Formula & Space group & System & Theory & Static dielectric constant ε$_{0}$ \\
\hline
BeZn$_{4}$SeTe$_{4}$ & Imm2, #44 & (001) biaxial strain, ε = -0.75% & r²SCAN & 10.2 \\
Y$_{4}$N$_{2}$Se$_{2}$S & C2/m, #12 & - & r²SCAN & 14.7 \\
K3RbCl4F4 & Amm2 & - & GGA-PBEsol & 8.3 \\
BeAs$_{2}$ & C2/c, #15 & - & r²SCAN & 11.8 \\
triclinic US₂O₉ & P1̄ & - & r²SCAN & 6.5 \\
Mg$_{4}$SeTe$_{3}$ & I$\bar{4}$2m, #121 & (001) biaxial strain, ε = +0.8% & GGA-PBEsol & 7.9 \\
BaScSe$_{2}$F & P4/mmm, #123 & - & r²SCAN & 22.3 \\
Ag$_{3}$FeF$_{8}$ & P1, #1 & - & PBEsol+U & 6.2 \\